Compound	Symmetry	Case	Method	Remark	Result
monoclinic La2MnZrS6	P21/c	temp. 600 K	DFT-r2SCAN	-	ω at 50% κph accumulation 41 cm-1; ω at 90% κph accumulation 135 cm-1
monoclinic UOI	C2/m	-	r2SCAN+rVV10	-	calculated minimum direct band gap 0.85 eV; calculated electronic band gap Eg with SOC included 0.72 eV
tetragonal YV2Ga2	I4/mmm	-	GAM	-	frequency of the lowest Γ-point optical mode (negative values denote imaginary frequencies) 145.3 cm-1
trigonal CaZn2Sb2	P-3m1	temp. 300 K	r2SCAN+rVV10	-	median phonon group velocity (heat-carrying modes, κ_max direction) 1.7 km/s; τ_median of heat carriers along the axis of largest κ 13 ps
monoclinic Y2AlVO6	P21/c	-	r2SCAN+U	-	calculated minimum direct band gap 1.55 eV
amorphous Co68Si20B12	-	-	DFT-r2SCAN	a learned potential made the glass; some cells are partly ordered	density ρ 7.63 g/cm^3
LiGe	I41/a	electrons	r2SCAN+SOC	The undoped crystal's own electrons and holes change the coefficient by 10 μV/K or more up to 10²⁰ per cm³ at 300 K, up to 10²¹ at 600 K and up to 10²¹ at 900 K, and the second set's often at heavier doping and lower temperature too. Those values, of which some even have their sign reversed, hang on the overlap, and on giving electrons and holes the same relaxation time. r2SCAN can close a real gap. HSE06 gives these bands no gap	300 K Seebeck coefficient when doped to 1e+18 carriers per cubic centimeter -3 μV/K; 300 K Seebeck coefficient when doped to 1e+19 carriers per cubic centimeter -4 μV/K; 300 K Seebeck coefficient when doped to 1e+20 carriers per cubic centimeter -12 μV/K; 300 K Seebeck coefficient when doped to 1e+21 carriers per cubic centimeter -44 μV/K
Bi2SnSe4	R-3m	-	r2SCAN and r2SCAN+rVV10	-	static dielectric constant ε0 103.0
A15 V3Sn	-	-	DFT-PBEsol	-	Poisson's ratio (Voigt–Reuss–Hill average) 0.472
double perovskite NaLaMgWO6	C2/m	p-type carriers	r2SCAN+SOC	-	300 K Seebeck coefficient when doped to 1e+18 carriers per cubic centimeter 732 μV/K; 300 K Seebeck coefficient when doped to 1e+19 carriers per cubic centimeter 534 μV/K; 300 K Seebeck coefficient when doped to 1e+20 carriers per cubic centimeter 337 μV/K; 300 K Seebeck coefficient when doped to 1e+21 carriers per cubic centimeter 151 μV/K
rhombohedral Ag3PdF8	R-3m	-	DFT-HSE06	-	calculated band gap 0.00 eV
monoclinic Ga4O3(BO3)2	C2/m	-	DFT-r2SCAN	-	mean Bader basin volume V_Bader of Ga 7.7 Å^3; mean Bader basin volume V_Bader of B 1.8 Å^3; mean Bader basin volume V_Bader of O 14.8 Å^3